Calculated properties

monoclinic wolframite ScNbO4 by DFT-r2SCAN => constant-volume heat capacity at 50 K 10.8 J/(mol K), constant-volume heat capacity at 100 K 39.6 J/(mol K), constant-volume heat capacity at 200 K 87.0 J/(mol K), constant-volume heat capacity at 298 K 111.6 J/(mol K), constant-volume heat capacity at 600 K 138.0 J/(mol K), constant-volume heat capacity at 1000 K 145.2 J/(mol K)
magnesium manganese titanium oxide MgMnTi2O6 (No. 146) by r2SCAN+U => constant-volume heat capacity at 50 K 14 J/(mol K), constant-volume heat capacity at 100 K 60 J/(mol K), constant-volume heat capacity at 200 K 142 J/(mol K), constant-volume heat capacity at 298 K 187 J/(mol K), constant-volume heat capacity at 600 K 230 J/(mol K), constant-volume heat capacity at 1000 K 242 J/(mol K)
CaMnGe2O6 (C2/c) by r2SCAN+U => constant-volume heat capacity at 50 K 26 J/(mol K), constant-volume heat capacity at 100 K 81 J/(mol K), constant-volume heat capacity at 200 K 152 J/(mol K), constant-volume heat capacity at 298 K 188 J/(mol K), constant-volume heat capacity at 600 K 229 J/(mol K), constant-volume heat capacity at 1000 K 242 J/(mol K)
cesium titanium iodide CsTiI3 (No. 15) by r2SCAN+U+rVV10 => constant-volume heat capacity at 50 K 80.5 J/(mol K), constant-volume heat capacity at 100 K 107.0 J/(mol K), constant-volume heat capacity at 200 K 119.5 J/(mol K), constant-volume heat capacity at 298 K 122.0 J/(mol K), constant-volume heat capacity at 600 K 124.0 J/(mol K), constant-volume heat capacity at 1000 K 124.5 J/(mol K)
SbBO4 (No. 141) by DFT-r2SCAN => constant-volume heat capacity at 50 K 5.4 J/(mol K), constant-volume heat capacity at 100 K 25.2 J/(mol K), constant-volume heat capacity at 200 K 63.0 J/(mol K), constant-volume heat capacity at 298 K 90.0 J/(mol K), constant-volume heat capacity at 600 K 127.8 J/(mol K), constant-volume heat capacity at 1000 K 141.0 J/(mol K)
Cu3PO4 (No. 164) by DFT-r2SCAN => constant-volume heat capacity at 50 K 50.4 J/(mol K), constant-volume heat capacity at 100 K 87.2 J/(mol K), constant-volume heat capacity at 200 K 127.2 J/(mol K), constant-volume heat capacity at 298 K 150.4 J/(mol K), constant-volume heat capacity at 600 K 180.8 J/(mol K), constant-volume heat capacity at 1000 K 192.0 J/(mol K)
barium cadmium oxide BaCdO2 (No. 62) by DFT-r2SCAN => constant-volume heat capacity at 50 K 26.0 J/(mol K), constant-volume heat capacity at 100 K 53.6 J/(mol K), constant-volume heat capacity at 200 K 80.4 J/(mol K), constant-volume heat capacity at 298 K 89.6 J/(mol K), constant-volume heat capacity at 600 K 97.2 J/(mol K), constant-volume heat capacity at 1000 K 98.8 J/(mol K)
La2CuInS5 (Pnma) by DFT-r2SCAN => constant-volume heat capacity at 50 K 64.8 J/(mol K), constant-volume heat capacity at 100 K 135.9 J/(mol K), constant-volume heat capacity at 200 K 193.5 J/(mol K), constant-volume heat capacity at 298 K 208.8 J/(mol K), constant-volume heat capacity at 600 K 220.5 J/(mol K), constant-volume heat capacity at 1000 K 223.2 J/(mol K)
ilmenite-type MgGeO3 (R-3) by DFT-r2SCAN => constant-volume heat capacity at 50 K 4.5 J/(mol K), constant-volume heat capacity at 100 K 23.0 J/(mol K), constant-volume heat capacity at 200 K 63.0 J/(mol K), constant-volume heat capacity at 298 K 87.5 J/(mol K), constant-volume heat capacity at 600 K 113.0 J/(mol K), constant-volume heat capacity at 1000 K 120.5 J/(mol K)
SbO(PO4) (No. 15) by DFT-r2SCAN => constant-volume heat capacity at 50 K 14.0 J/(mol K), constant-volume heat capacity at 100 K 41.3 J/(mol K), constant-volume heat capacity at 200 K 85.4 J/(mol K), constant-volume heat capacity at 298 K 112.7 J/(mol K), constant-volume heat capacity at 600 K 150.5 J/(mol K), constant-volume heat capacity at 1000 K 164.5 J/(mol K)
NiV2O6 (C2/m) by r2SCAN+U => constant-volume heat capacity at 50 K 19.8 J/(mol K), constant-volume heat capacity at 100 K 64.8 J/(mol K), constant-volume heat capacity at 200 K 127.8 J/(mol K), constant-volume heat capacity at 298 K 162.0 J/(mol K), constant-volume heat capacity at 600 K 202.5 J/(mol K), constant-volume heat capacity at 1000 K 216.0 J/(mol K)
BiSbTe (Pnma) by r2SCAN+rVV10 => constant-volume heat capacity at 50 K 45.9 J/(mol K), constant-volume heat capacity at 100 K 64.5 J/(mol K), constant-volume heat capacity at 200 K 72.0 J/(mol K), constant-volume heat capacity at 298 K 73.5 J/(mol K), constant-volume heat capacity at 600 K 74.4 J/(mol K), constant-volume heat capacity at 1000 K 74.7 J/(mol K)
BSe (No. 166) by r2SCAN+rVV10 => constant-volume heat capacity at 50 K 5.4 J/(mol K), constant-volume heat capacity at 100 K 15.4 J/(mol K), constant-volume heat capacity at 200 K 28.0 J/(mol K), constant-volume heat capacity at 298 K 35.6 J/(mol K), constant-volume heat capacity at 600 K 45.0 J/(mol K), constant-volume heat capacity at 1000 K 48.0 J/(mol K)
TiAuIn intermetallic (No. 216) by DFT-r2SCAN => constant-volume heat capacity at 50 K 24.3 J/(mol K), constant-volume heat capacity at 100 K 50.4 J/(mol K), constant-volume heat capacity at 200 K 67.2 J/(mol K), constant-volume heat capacity at 298 K 71.1 J/(mol K), constant-volume heat capacity at 600 K 73.8 J/(mol K), constant-volume heat capacity at 1000 K 74.4 J/(mol K)
C22H12MnO8 (No. 2) by r2SCAN+rVV10 => constant-volume heat capacity at 50 K 73 J/(mol K), constant-volume heat capacity at 100 K 168 J/(mol K), constant-volume heat capacity at 200 K 301 J/(mol K), constant-volume heat capacity at 298 K 421 J/(mol K), constant-volume heat capacity at 600 K 697 J/(mol K), constant-volume heat capacity at 1000 K 869 J/(mol K)
BaZn(SO4)2 (P-3) by DFT-r2SCAN => constant-volume heat capacity at 50 K 48 J/(mol K), constant-volume heat capacity at 100 K 104 J/(mol K), constant-volume heat capacity at 200 K 162 J/(mol K), constant-volume heat capacity at 298 K 199 J/(mol K), constant-volume heat capacity at 600 K 258 J/(mol K), constant-volume heat capacity at 1000 K 282 J/(mol K)
LiSi2B (No. 137) by DFT-r2SCAN => constant-volume heat capacity at 50 K 3.2 J/(mol K), constant-volume heat capacity at 100 K 21.2 J/(mol K), constant-volume heat capacity at 200 K 55.2 J/(mol K), constant-volume heat capacity at 298 K 73.6 J/(mol K), constant-volume heat capacity at 600 K 91.6 J/(mol K), constant-volume heat capacity at 1000 K 96.8 J/(mol K)
Ni3Cu intermetallic (No. 123) by DFT-r2SCAN => constant-volume heat capacity at 50 K 14.4 J/(mol K), constant-volume heat capacity at 100 K 51.6 J/(mol K), constant-volume heat capacity at 200 K 82.8 J/(mol K), constant-volume heat capacity at 298 K 91.6 J/(mol K), constant-volume heat capacity at 600 K 97.6 J/(mol K), constant-volume heat capacity at 1000 K 99.2 J/(mol K)
laurionite-type Pb(OH)Br by DFT-r2SCAN => constant-volume heat capacity at 50 K 37.2 J/(mol K), constant-volume heat capacity at 100 K 53.6 J/(mol K), constant-volume heat capacity at 200 K 70.4 J/(mol K), constant-volume heat capacity at 298 K 78.8 J/(mol K), constant-volume heat capacity at 600 K 87.6 J/(mol K), constant-volume heat capacity at 1000 K 91.2 J/(mol K)
Sc2Ir intermetallic (No. 227) by DFT-r2SCAN => constant-volume heat capacity at 50 K 24.3 J/(mol K), constant-volume heat capacity at 100 K 48.9 J/(mol K), constant-volume heat capacity at 200 K 66.0 J/(mol K), constant-volume heat capacity at 298 K 70.5 J/(mol K), constant-volume heat capacity at 600 K 73.8 J/(mol K), constant-volume heat capacity at 1000 K 74.4 J/(mol K)
orthorhombic Ca2Sn by DFT-r2SCAN => constant-volume heat capacity at 50 K 30.3 J/(mol K), constant-volume heat capacity at 100 K 55.8 J/(mol K), constant-volume heat capacity at 200 K 69.0 J/(mol K), constant-volume heat capacity at 298 K 72.0 J/(mol K), constant-volume heat capacity at 600 K 74.1 J/(mol K), constant-volume heat capacity at 1000 K 74.7 J/(mol K)
AsP (No. 166) by r2SCAN+rVV10 => constant-volume heat capacity at 50 K 11.6 J/(mol K), constant-volume heat capacity at 100 K 25.8 J/(mol K), constant-volume heat capacity at 200 K 40.2 J/(mol K), constant-volume heat capacity at 298 K 45.0 J/(mol K), constant-volume heat capacity at 600 K 48.6 J/(mol K), constant-volume heat capacity at 1000 K 49.4 J/(mol K)
MgHgO2 (C2/c) by DFT-r2SCAN => constant-volume heat capacity at 50 K 17.2 J/(mol K), constant-volume heat capacity at 100 K 37.2 J/(mol K), constant-volume heat capacity at 200 K 66.8 J/(mol K), constant-volume heat capacity at 298 K 80.8 J/(mol K), constant-volume heat capacity at 600 K 94.0 J/(mol K), constant-volume heat capacity at 1000 K 97.6 J/(mol K)
Al(SO4)F (No. 15) by DFT-r2SCAN => constant-volume heat capacity at 50 K 10.5 J/(mol K), constant-volume heat capacity at 100 K 35.7 J/(mol K), constant-volume heat capacity at 200 K 79.8 J/(mol K), constant-volume heat capacity at 298 K 108.5 J/(mol K), constant-volume heat capacity at 600 K 147.7 J/(mol K), constant-volume heat capacity at 1000 K 163.8 J/(mol K)
Bi2TeO6 (No. 14) by DFT-r2SCAN => constant-volume heat capacity at 50 K 44.1 J/(mol K), constant-volume heat capacity at 100 K 81.9 J/(mol K), constant-volume heat capacity at 200 K 139.5 J/(mol K), constant-volume heat capacity at 298 K 173.7 J/(mol K), constant-volume heat capacity at 600 K 208.8 J/(mol K), constant-volume heat capacity at 1000 K 218.7 J/(mol K)
Sr5V3O12Cl (No. 176) by DFT-r2SCAN => constant-volume heat capacity at 50 K 103 J/(mol K), constant-volume heat capacity at 100 K 225 J/(mol K), constant-volume heat capacity at 200 K 349 J/(mol K), constant-volume heat capacity at 298 K 410 J/(mol K), constant-volume heat capacity at 600 K 483 J/(mol K), constant-volume heat capacity at 1000 K 508 J/(mol K)
CuMnGeS4 (Imma) by DFT-r2SCAN => constant-volume heat capacity at 50 K 35.0 J/(mol K), constant-volume heat capacity at 100 K 91.0 J/(mol K), constant-volume heat capacity at 200 K 142.8 J/(mol K), constant-volume heat capacity at 298 K 158.9 J/(mol K), constant-volume heat capacity at 600 K 170.1 J/(mol K), constant-volume heat capacity at 1000 K 172.9 J/(mol K)
K2PbCu(NO2)6 (Fmmm) by DFT-r2SCAN => constant-volume heat capacity at 50 K 150 J/(mol K), constant-volume heat capacity at 100 K 266 J/(mol K), constant-volume heat capacity at 200 K 354 J/(mol K), constant-volume heat capacity at 298 K 396 J/(mol K), constant-volume heat capacity at 600 K 473 J/(mol K), constant-volume heat capacity at 1000 K 515 J/(mol K)
copper gold gallium oxide CuAuGa2O4 (No. 187) by DFT-r2SCAN => constant-volume heat capacity at 50 K 32.0 J/(mol K), constant-volume heat capacity at 100 K 69.6 J/(mol K), constant-volume heat capacity at 200 K 125.6 J/(mol K), constant-volume heat capacity at 298 K 156.0 J/(mol K), constant-volume heat capacity at 600 K 186.4 J/(mol K), constant-volume heat capacity at 1000 K 194.4 J/(mol K)
Gd3ONSe2 (No. 12) by DFT-r2SCAN => constant-volume heat capacity at 50 K 50.4 J/(mol K), constant-volume heat capacity at 100 K 99.4 J/(mol K), constant-volume heat capacity at 200 K 140.0 J/(mol K), constant-volume heat capacity at 298 K 155.4 J/(mol K), constant-volume heat capacity at 600 K 169.4 J/(mol K), constant-volume heat capacity at 1000 K 172.9 J/(mol K)
C4H6ClN3Zn (No. 14) by r2SCAN+rVV10 => constant-volume heat capacity at 50 K 39 J/(mol K), constant-volume heat capacity at 100 K 81 J/(mol K), constant-volume heat capacity at 200 K 129 J/(mol K), constant-volume heat capacity at 298 K 160 J/(mol K), constant-volume heat capacity at 600 K 240 J/(mol K), constant-volume heat capacity at 1000 K 297 J/(mol K)
scandium selenide Sc2Se3 (No. 148) by DFT-r2SCAN => constant-volume heat capacity at 50 K 36.0 J/(mol K), constant-volume heat capacity at 100 K 80.5 J/(mol K), constant-volume heat capacity at 200 K 110.0 J/(mol K), constant-volume heat capacity at 298 K 117.5 J/(mol K), constant-volume heat capacity at 600 K 123.0 J/(mol K), constant-volume heat capacity at 1000 K 124.0 J/(mol K)